Simulation summary

According to HSE, Ra2LaAmO6 in I4/m has a calculated least direct gap of 3.29 eV.
At the r²SCAN level, Cr3Si/GaP(001) shows an interface energy of 1.30 J/m².
According to G₀W₀@r2SCAN+U with spin-orbit coupling, rock salt CrN in Fm-3m, cubic (on the r2SCAN structure) has a calculated band gap of 1.52 eV.
According to r²SCAN, Sn_Ga-Li_Zn in monoclinic InGaZnO4 in P2/m, monoclinic (an ordered alloy) has a binding energy (positive if they attract) (Li_Zn(-1) + Sn_Ga(+1) → Li_Zn–Sn_Ga(0)) of 0.48 eV.
At the r2SCAN + spin-orbit coupling level, conduction-band electrons in monoclinic SrNb2V2O11 in Cm, monoclinic shows a Seebeck coefficient at 300 K (doping 1e+18 per cm³) of -539 μV/K, a Seebeck coefficient at 300 K (doping 1e+19 per cm³) of -344 μV/K, a Seebeck coefficient at 300 K (doping 1e+20 per cm³) of -173 μV/K and a Seebeck coefficient at 300 K (doping 1e+21 per cm³) of -83 μV/K.
At the r2SCAN+rVV10 and r2SCAN level, rhombohedral ScInSe2 in R-3m, rhombohedral shows a mean electronic permittivity of 10.81.
According to r2SCAN with HSE06 band edges, V_N in wurtzite-derived Mg2SbN3 (site 8b at 0.16 0.17 0.39) (remark: further charges may be stable) has a transition level above valence band (+1/0) of 2.66 eV and a transition level below conduction band (+1/0) of 0.04 eV.
According to r²SCAN, tetragonal La2Ir3ZnSn4 in P-4m2, tetragonal has a reflectance (450 nm) of 39 %, a reflectance (550 nm) of 48 %, a reflectance (633 nm) of 50 % and a reflectance (650 nm) of 51 %.
According to r2SCAN with HSE06 band edges, interstitial O in Hf3GeO8 in P-43m (remark: further charges may be stable) has a unpaired electrons (charge +1) of 1, a unpaired electrons (charge 0) of 0.00 and a unpaired electrons (charge -2) of 0.00.
At the PBEsol on HSE06 bands + spin-orbit coupling level, 1T-HfS2 in P-3m1, trigonal shows a hole mobility at 300 K (in the basal plane) of 9.369 cm²/(V s), a hole mobility at 300 K (along c) of 47.91 cm²/(V s), a hole mobility at 300 K (along the stress) of 9.369 cm²/(V s) and a hole mobility at 300 K (across the stress, on average) of 28.64 cm²/(V s).
At the r²SCAN level, tetragonal Ti2Ni2InBi in I-42d, tetragonal shows a hole Frohlich coupling of 0.253, a hole polaron binding of 8.5 meV and a mean longitudinal polar phonon of 33 meV.
According to r²SCAN, rhombohedral Sr5In9 in R-3m, rhombohedral has an absorption of a small sphere in water (400 to 700 nm) of 16 μm²/μm³ and an absorption of a small sphere in water (700 to 1350 nm) of 5.0 μm²/μm³.
According to r²SCAN, triclinic Ir2Cu2Zn3 in P-1, triclinic has a states at the Fermi level per eV per atom of its element (Ir 5d) of 0.84, a states at the Fermi level per eV per atom of its element (Cu 3d) of 0.13 and a states at the Fermi level per eV per atom of its element (Zn 3d) of 0.015.
At the GGA-PBEsol level, trigonal Ir7Rh2(0001) in P-31m, trigonal (13.2 Å film) shows a surface energy of 2.65 J/m2.
At the GGA-PBEsol level, monoclinic AgCuGa2Te2S2 in C2, monoclinic shows a formation energy of -0.36 eV/atom.
At the r2SCAN+rVV10 level, monoclinic Rb4AuHBr2 in P2/m, monoclinic shows an energy above hull of 58 meV/atom, a cohesive energy of 2.62 eV/atom, a density of 3.87 g/cm³ and a formation energy with spin-orbit coupling of -1.051 eV/atom.